Calculations on a complex of an interstitial H atom and an Al-on-La substitution (H_i–Al_La) in hexagonal lanthanum oxide with DFT-HSE06 yield a total magnetization for charge state q = +1 of 0 Bohr magnetons and a total magnetization for charge state q = -1 of 0 Bohr magnetons. Calculations on Si on C's site next to interstitial N in 4H-SiC (P63mc) with DFT-HSE06 (remark: Si_C–N_i(+3) can rearrange into a lower defect; Si_C–N_i can rearrange into a lower defect) yield a total magnetization for charge state q = +3 of 0 Bohr magnetons. With DFT-HSE06, we obtain for a complex of a Mg-on-Hf substitution and a Lu-on-Hf substitution (MgHf–LuHf) in monoclinic hafnium oxide (remark: the host may rearrange around Lu_Hf–Mg_Hf(-1)) a total magnetization for charge state q = -1 of 0 Bohr magnetons. Calculations on Al on Si's site next to interstitial Na in diamond cubic Si (Fd-3m) with DFT-HSE06 yield a total magnetization for charge state q = 0 of 0 Bohr magnetons. Calculations on a complex of a substitutional P atom and a substitutional Ga atom (PGe–GaGe) in diamond-cubic germanium (Fd-3m, no. 227) with DFT-HSE06 yield a total magnetization for charge state q = 0 of 0 Bohr magnetons. Calculations on interstitial F next to interstitial F in wurtzite GaN (P63mc) with DFT-HSE06 (remark: the host may rearrange around F_i–F_i(+1)) yield a total magnetization for charge state q = +1 of 1 Bohr magnetons. Calculations on a complex of an interstitial F atom and a S-on-O substitution (F_i–S_O) in low quartz (silica) with DFT-HSE06 yield a total magnetization for charge state q = +1 of 0 Bohr magnetons, a total magnetization for charge state q = 0 of 1 Bohr magnetons and a total magnetization for charge state q = -1 of 0 Bohr magnetons. Calculations on interstitial H next to interstitial H in Si2N2O (Cmc21) with DFT-HSE06 (remark: the host may rearrange around H_i–H_i(-2)) yield a total magnetization for charge state q = -2 of 0 Bohr magnetons. Calculations on Na on Zn's site next to interstitial H in wurtzite ZnO (P63mc) with DFT-HSE06 yield a total magnetization for charge state q = 0 of 0 Bohr magnetons. With DFT-HSE06, we obtain for a complex of an O-on-F substitution and a La-on-Ca substitution (OF–LaCa) in fluorite calcium fluoride a total magnetization for charge state q = +1 of 1 Bohr magnetons and a total magnetization for charge state q = 0 of 0 Bohr magnetons. Calculations on a complex of a Cl-on-Se substitution and a Cl-on-Se substitution (ClSe–ClSe) in zincblende zinc selenide with DFT-HSE06 yield a total magnetization for charge state q = +2 of 0 Bohr magnetons. With DFT-HSE06, we obtain for a complex of a F-on-O substitution and a C-on-O substitution (FO–CO) in β-gallium oxide (C2/m, no. 12) (remark: the host may rearrange around C_O–F_O(+3)) a total magnetization for charge state q = +3 of 0 Bohr magnetons.